DFT-r2SCAN predicts that cubic CrSb3 (Im-3, no. 204) (remark: the magnetic order is undecided) has a total spin moment per formula unit of 3.0 μB.

DFT-PBE predicts that cubic YNi4In (F-43m, no. 216) has a total spin moment of 0.00 μB per formula unit.

DFT-r2SCAN gives orthorhombic TaCrP (Pnma, no. 62) a net magnetic moment of 1.81 μB per formula unit.

HISS gives cubic IrCo7 (Fm-3m, no. 225) a total spin moment per formula unit of 15.67 μB.

r2SCAN+rVV10 gives CuZn(OH)4 (P1) a total magnetic moment of 0.00 μB/formula unit.

DFT-r2SCAN gives ZrTi2S (Cmcm) a total magnetic moment of 0.00 μB/formula unit.

DFT-r2SCAN predicts that triclinic Cu8NiGa7O16 (P1, no. 1) has a total magnetic moment per formula unit of 3.00 μB.

r2SCAN+rVV10 predicts that monoclinic KNd(CO3)2 (Pc, no. 7) (remark: 4f moments left out) has a total spin moment of 0.00 μB per formula unit.

r2SCAN+rVV10 predicts that orthorhombic Cs2CuBi (Cmcm, no. 63) has a total magnetic moment of 0.00 μB per formula unit.

DFT-r2SCAN gives EuTiN2 (Pmmn) a net magnetic moment of 6.94 μB per formula unit.

DFT-r2SCAN predicts that tetragonal LiLuF4 (P4/nbm, no. 125) has a magnetic moment of 0.00 μB per formula unit.

DFT-r2SCAN predicts that orthorhombic Y2MnB6 (Pbam, no. 55) has a net moment per formula unit of 0.00 μB.

DFT-r2SCAN gives tetragonal GeSi4Se4S2 (I-4m2, no. 119) a total magnetic moment of 0.00 μB per formula unit.

r2SCAN+U gives monoclinic WSi2O6 (C2/c, no. 15) (remark: the magnetic order is undecided) a net magnetic moment of 2.00 μB/formula unit.

DFT-HSE06 predicts that orthorhombic Be3SeS2 (Pmc2_1, no. 26) has a total magnetic moment of 0.00 μB per formula unit.

LAK predicts that hexagonal MgMn6AlGa2As3 (P-6m2, no. 187) (remark: another spin order may be lower) has a net moment per formula unit of 14.92 μB.